Simulation summary

| Formula | Space group | Method | Result |
|---|---|---|---|
| NiRh3Ca2 | R-3m, no. 166 | r²SCAN | unit-cell volume (hexagonal axes, Z = 3) 304.2 Å³; volume per atom 16.90 Å³ |
| Zn4Pt3PdLa2 | P-4m2, no. 115 | r²SCAN | unit cell volume (10 atoms) 192.1 Å³ |
| PdFrO2 | Cmcm, no. 63 | GGA-PBEsol | unit cell volume 393.0 Å³; number of formula units Z 4 |
| MnSb2F12 | P-1, no. 2 | r²SCAN+U+rVV10 | unit cell volume (Z = 1) 199.3 Å³; volume per atom 13.29 Å³ |
| Cu2La2SrO7 | I4/mmm, no. 139 | r²SCAN | cell volume V (Z = 2) 300.5 Å³; volume per atom 12.52 Å³ |
| AuOsTa2 | P4/nmm, no. 129 | r²SCAN | unit cell volume (8 atoms) 135.3 Å³; volume per atom 16.91 Å³ |
| Re2SSe2Te | P3m1, no. 156 | PBE+D3(BJ) | volume of the conventional unit cell 117.3 Å³; number of formula units Z 1; volume per atom 19.54 Å³ |
| Cu3TeS3Cl | R3m, no. 160 | GGA-PBEsol | conventional cell volume (hexagonal axes) 465.0 Å³; number of formula units Z 3 |
| VB3 | R-3m, no. 166 | GGA-PBEsol | volume of the conventional unit cell (hexagonal axes, 24 atoms) 197.5 Å³ |
| half-Heusler NiScSb | - | PET-OMat-S (machine-learned potential) | volume of the conventional unit cell (Z = 4) 227.4 Å³ |
| cubic perovskite TaLiO3 | - | LDA | unit cell volume 59.16 Å³; number of formula units Z 1 |
| Ir | Cmcm, no. 63 | r²SCAN | unit-cell volume (4 atoms) 57.05 Å³ |
| SnIn2Fe6Sb | P-6m2, no. 187 | SevenNet-0 (machine-learned potential) | volume of the unit cell (10 atoms) 167.6 Å³ |
| Sr4GeO6 | R-3c, no. 167 | r²SCAN | unit-cell volume (hexagonal axes) 959.6 Å³; number of atoms in the cell 66 |
| A15 AuTa3 | - | HISS | cell volume (Z = 2) 141.2 Å³; volume per atom 17.66 Å³ |
| SrTaN2 | R-3m | GGA-PBEsol | volume of the unit cell (hexagonal axes, Z = 3) 154.9 Å³ |